DFT results

- tetragonal LaPdPtSi2 (space group P4/nmm): DFT-r2SCAN average partial charge on lanthanum by Bader partitioning 1.62 e, average partial charge on palladium by Bader partitioning -0.77 e, average partial charge on platinum by Bader partitioning -1.90 e, average partial charge on silicon by Bader partitioning 0.53 e